Calculated properties

- BeHgGe₂As₄ (I4̄): r2SCAN, harmonic first phonon band gap edge ratio from r2SCAN (upper/lower, 1 when there is no gap) 1.04, zero-point vibrational energy (ZPVE) from the r2SCAN meta-GGA 36.9 meV atom⁻¹, DFT (r2SCAN) vibrational entropy at T = 298 K 260.8 J/(mol K)
- LaPd₄AuSi (P4/mmm): r2SCAN, harmonic first phonon band gap edge ratio from r2SCAN (upper/lower, 1 when there is no gap) 1.36, zero-point vibrational energy (ZPVE) from the r2SCAN meta-GGA 25.2 meV atom⁻¹, DFT (r2SCAN) vibrational entropy at T = 298 K 275.1 J/(mol K)